When Sr2TeBr2 (P-3m1, trigonal) is calculated with r2SCAN+rVV10, from the elastic constants, the longitudinal sound velocity vl (polycrystalline average) is 3.19 km s⁻¹, the polycrystalline transverse sound velocity is 1.63 km s⁻¹ and the Debye temperature θD calculated from elastic constants is 162 K.

When Sn5Te6 (R-3m, rhombohedral) is calculated with r2SCAN, from the elastic constants, the longitudinal sound velocity vl (polycrystalline average) is 2.61 km s⁻¹, the polycrystalline transverse sound velocity is 1.29 km s⁻¹ and the Debye temperature θD calculated from elastic constants is 131 K.